{"formula": "double perovskite Ca2InOsO6", "case": "absolute temperature 300 K", "xc": "r²SCAN", "frequency below which heat is carried (50%) [cm-1]": 67, "frequency below which heat is carried (90%) [cm-1]": 193}
{"formula": "TaVO4", "sg": "P2/c", "case": "at 300 K", "xc": "r2SCAN+U", "frequency below which heat is carried (50%) [cm-1]": 69, "frequency below which heat is carried (90%) [cm-1]": 245}
{"formula": "Li2SrGeS4", "sg": "I-42m, tetragonal", "case": "absolute temperature 600 K", "xc": "r²SCAN", "frequency below which heat is carried (50%) [cm-1]": 61, "frequency below which heat is carried (90%) [cm-1]": 180}
{"formula": "LaZn2PN4", "sg": "I-42m, tetragonal", "case": "absolute temperature 300 K", "xc": "r²SCAN", "frequency below which heat is carried (50%) [cm-1]": 66, "frequency below which heat is carried (90%) [cm-1]": 181}
{"formula": "orthorhombic thulium cobaltite", "case": "absolute temperature 600 K", "xc": "r2SCAN+U", "frequency below which heat is carried (50%) [cm-1]": 70, "frequency below which heat is carried (90%) [cm-1]": 292}
{"formula": "Ba2Sc2O5", "sg": "Pnma, orthorhombic", "case": "absolute temperature 300 K", "xc": "r²SCAN", "frequency below which heat is carried (50%) [cm-1]": 48, "frequency below which heat is carried (90%) [cm-1]": 303}
{"formula": "pseudowollastonite-type strontium metagermanate", "case": "absolute temperature 300 K", "xc": "r²SCAN", "frequency below which heat is carried (50%) [cm-1]": 45, "frequency below which heat is carried (90%) [cm-1]": 121}
{"formula": "CsCuS4", "sg": "P212121", "case": "at 300 K", "xc": "r2SCAN+rVV10", "frequency below which heat is carried (50%) [cm-1]": 33, "frequency below which heat is carried (90%) [cm-1]": 87}
{"formula": "YMgCuP2", "sg": "P3m1", "case": "at 300 K", "xc": "r²SCAN", "frequency below which heat is carried (50%) [cm-1]": 64, "frequency below which heat is carried (90%) [cm-1]": 180}
{"formula": "Mg2MnSbO6", "sg": "P1, triclinic", "case": "absolute temperature 600 K", "xc": "r2SCAN+U", "frequency below which heat is carried (50%) [cm-1]": 85, "frequency below which heat is carried (90%) [cm-1]": 238}
{"formula": "KGaPH", "sg": "P3m1, trigonal", "case": "absolute temperature 600 K", "xc": "r²SCAN", "frequency below which heat is carried (50%) [cm-1]": 67, "frequency below which heat is carried (90%) [cm-1]": 135}
{"formula": "Gd2CuO4", "sg": "Cmce", "case": "at 300 K", "xc": "r²SCAN", "frequency below which heat is carried (50%) [cm-1]": 61, "frequency below which heat is carried (90%) [cm-1]": 375}
{"formula": "Cr3(PO4)2", "sg": "P21/c", "case": "at 300 K", "xc": "r2SCAN+U", "frequency below which heat is carried (50%) [cm-1]": 71, "frequency below which heat is carried (90%) [cm-1]": 184}
{"formula": "LaInS3", "sg": "P21/m, monoclinic", "case": "absolute temperature 300 K", "xc": "r2SCAN+rVV10", "frequency below which heat is carried (50%) [cm-1]": 37, "frequency below which heat is carried (90%) [cm-1]": 123}
{"formula": "MnZr(AsO4)2", "sg": "I-4m2, tetragonal", "case": "absolute temperature 600 K", "xc": "r2SCAN+U", "frequency below which heat is carried (50%) [cm-1]": 81, "frequency below which heat is carried (90%) [cm-1]": 225}
{"formula": "orthorhombic lanthanum chromium oxide", "case": "absolute temperature 600 K", "xc": "r2SCAN+U", "frequency below which heat is carried (50%) [cm-1]": 60, "frequency below which heat is carried (90%) [cm-1]": 298}
{"formula": "CuAuS4", "sg": "P2/c, monoclinic", "case": "absolute temperature 600 K", "xc": "r²SCAN", "frequency below which heat is carried (50%) [cm-1]": 39, "frequency below which heat is carried (90%) [cm-1]": 75}
{"formula": "stannite-type CZGS", "case": "absolute temperature 300 K", "xc": "r²SCAN", "frequency below which heat is carried (50%) [cm-1]": 43, "frequency below which heat is carried (90%) [cm-1]": 76}
{"formula": "trimagnesium dinitride", "sg": "Ia-3, cubic", "case": "absolute temperature 300 K", "xc": "r²SCAN", "frequency below which heat is carried (50%) [cm-1]": 88, "frequency below which heat is carried (90%) [cm-1]": 193}
{"formula": "In2AlN3", "sg": "Cmc21, orthorhombic", "case": "absolute temperature 600 K", "xc": "r²SCAN", "frequency below which heat is carried (50%) [cm-1]": 63, "frequency below which heat is carried (90%) [cm-1]": 123}
{"formula": "TiRuIrAl", "sg": "F-43m, cubic", "case": "absolute temperature 300 K", "xc": "r²SCAN", "frequency below which heat is carried (50%) [cm-1]": 92, "frequency below which heat is carried (90%) [cm-1]": 207}
{"formula": "calcium magnesium dioxide", "sg": "Pmmn, orthorhombic", "case": "absolute temperature 300 K", "xc": "r²SCAN", "frequency below which heat is carried (50%) [cm-1]": 110, "frequency below which heat is carried (90%) [cm-1]": 371}
{"formula": "NiSeS", "sg": "P213, cubic", "case": "absolute temperature 600 K", "xc": "r²SCAN", "frequency below which heat is carried (50%) [cm-1]": 72, "frequency below which heat is carried (90%) [cm-1]": 130}
{"formula": "CrIrF6", "sg": "R-3, rhombohedral", "case": "absolute temperature 600 K", "xc": "r2SCAN+U", "frequency below which heat is carried (50%) [cm-1]": 66, "frequency below which heat is carried (90%) [cm-1]": 166}